Computed values

At the DFT (PBEsol) level, WMnO4 (space group Cmmm, orthorhombic) shows a net magnetic moment of 0.00 μB per formula unit.
At the TASK level, Mn2CoSn3 (space group Cmmm, orthorhombic) shows a net magnetic moment of 8.01 μB per formula unit.
According to r2SCAN meta-GGA, Ti2NbGa (space group Fm-3m, cubic) has a net magnetic moment of 0.00 μB per formula unit.
According to DFT (PBEsol), TiGa2 (space group P6/mmm, hexagonal) (remark: doubtful) has a net magnetic moment of 0.27 μB per formula unit.
According to r2SCAN meta-GGA, ScReB4 (space group P6/mmm, hexagonal) has a net magnetic moment of 0.00 μB per formula unit.
According to optB88-vdW, LaOs4Sb12 (space group Im-3) has a net magnetic moment of 0.00 μB per formula unit.
According to r2SCAN meta-GGA, Mo3Si4 (space group I4/mmm) has a net magnetic moment of 0.00 μB per formula unit.
According to r2SCAN meta-GGA, CsPtGe (space group Cmce, orthorhombic) has a net magnetic moment of 0.00 μB per formula unit.
At the r2SCAN meta-GGA level, La2Co2In (space group Cmmm, orthorhombic) shows a net magnetic moment of 0.00 μB per formula unit.
According to HSE06 hybrid DFT, ErGeS (space group P4/nmm, tetragonal) (remark: another spin order may be lower) has a net magnetic moment of 3.01 μB per formula unit.
According to r2SCAN+rVV10, YNi2Si2 (space group I4/mmm, tetragonal) has a net magnetic moment of 0.00 μB per formula unit.
According to r2SCAN meta-GGA, MgCd3Te4 (space group R3m, rhombohedral) has a net magnetic moment of 0.00 μB per formula unit.
At the r2SCAN meta-GGA level, BaBi2O6 (space group P-31m, trigonal) shows a net magnetic moment of 0.00 μB per formula unit.
According to r2SCAN+rVV10, Fe2CoPt2Ni (space group P4mm) (remark: another spin order may be lower) has a net magnetic moment of 9.71 μB per formula unit.
According to r2SCAN meta-GGA, K3NaRu2O8 (space group C2/c, monoclinic) has a net magnetic moment of 0.00 μB per formula unit.
At the r2SCAN meta-GGA level, Ag2Ru2O7 (space group Imma, orthorhombic) (remark: the magnetic order is undecided) shows a net magnetic moment of 1.20 μB per formula unit.
According to rSCAN, FeCoPt2 (space group Cmmm, orthorhombic) has a net magnetic moment of 6.07 μB per formula unit.
According to r2SCAN meta-GGA, half-Heusler ScPtSn has a net magnetic moment of 0.00 μB per formula unit.
According to r2SCAN meta-GGA, Mn2FeSi (space group Fm-3m, cubic) (remark: not the ground state) has a net magnetic moment of 8.16 μB per formula unit.
According to r2SCAN meta-GGA, Mn12BP23 (space group P1, triclinic) (remark: the magnetic order is undecided) has a net magnetic moment of 2.94 μB per formula unit.
At the r2SCAN meta-GGA level, LaYbTiN3 (space group C2/c, monoclinic) shows a net magnetic moment of 0.00 μB per formula unit.
At the r2SCAN meta-GGA level, Pa2CN (space group P4/mmm, tetragonal) shows a net magnetic moment of 0.00 μB per formula unit.
At the HSE06 hybrid DFT level, AlSbO4 (space group Cmmm, orthorhombic) shows a net magnetic moment of 0.00 μB per formula unit.
At the r2SCAN meta-GGA level, Th2Re3Tc (space group P6_3/mmc, hexagonal) shows a net magnetic moment of 0.00 μB per formula unit.